PBEsol run on orthorhombic In2Ga4AlP7 [Imm2] finished: conventional cell volume (Z = 2) = 604.3 Å³, volume per atom = 21.58 Å³
r2SCAN run on monoclinic TaW2Mo4 [Cm] finished: conventional cell volume (Z = 2) = 223.9 Å³
r2SCAN run on orthorhombic HfFeZn2 [Cmcm] finished: conventional cell volume (16 atoms) = 245.8 Å³
SevenNet-l3i5 (machine-learned potential) run on rhombohedral LiBiSe3 [R-3c] (remark: doubtful: it relaxed to a cell whose proportions differ from the given one's by over 8%) finished: conventional cell volume (hexagonal axes, 30 atoms) = 793.6 Å³
r2SCAN run on orthorhombic NiSeO3 [Pnma] (remark: not the ground state) finished: conventional cell volume = 218.5 Å³, number of atoms in the cell = 20
r2SCAN run on rhombohedral ScMgFe3Co [R3m] finished: conventional cell volume (hexagonal axes, Z = 3) = 256.3 Å³
WC run on hexagonal ZrC2 [P6/mmm] finished: conventional cell volume (Z = 1) = 28.67 Å³
PET-OMAD-S (machine-learned potential) run on monoclinic SbSn2 [P2] finished: conventional cell volume = 327.5 Å³, number of formula units Z = 4
AM05 run on β-HgS [F-43m] finished: conventional cell volume (Z = 4) = 210.0 Å³, volume per atom = 26.25 Å³
LDA+U run on tetragonal Zn2MgWO6 [I4/m] finished: conventional cell volume (Z = 2) = 208.7 Å³
SevenNet-0 (machine-learned potential) run on Sr2ZrPbO6 [P21/c] finished: conventional cell volume = 296.1 Å³, number of formula units Z = 2
HISS run on orthorhombic NaLi2Zr3Rh3Sn3 [Imm2] finished: conventional cell volume (24 atoms) = 403.5 Å³
SevenNet-l3i5 (machine-learned potential) run on trigonal PbHgTe2 [P3m1] finished: conventional cell volume (Z = 1) = 169.7 Å³
r2SCAN+rVV10 run on orthorhombic CsAlSeI2 [Immm] finished: conventional cell volume (Z = 4) = 801.0 Å³, volume per atom = 40.05 Å³
HSE12s+SOC run on chalcopyrite ZnSnAs2 finished: conventional cell volume = 408.1 Å³, number of formula units Z = 4, volume per atom = 25.50 Å³
r2SCAN+D3(BJ) run on orthorhombic ordered Zr0.5Ti0.5O2 [Pmma] finished: conventional cell volume = 153.3 Å³, number of atoms in the cell = 12